Simulation summary

MS-PBEl gives Li2ZnGeS2Se2 (space group C2) a cell volume of 349.1 Å³ and a number of formula units Z of 2.